Computed values

r²SCAN, harmonic, at constant volume predicts that LaNi3Cu2 [#191] has an isochoric heat capacity at 298 K from r2SCAN harmonic lattice dynamics of 141.6 J/(mol K). DFT-r2SCAN gives Au4In3Sb3 [#156] an energy above hull (E_hull) of 66 meV/atom, a cohesive energy Ec of 2.98 eV atom⁻¹, an electronic density of states at the Fermi level N(EF) of 0.33 per eV per atom, an unenhanced Sommerfeld coefficient γ of 7.7 mJ/(mol K²), a density ρ of 10.27 g cm⁻³ and a DFT+SOC formation energy of -0.133 eV atom⁻¹.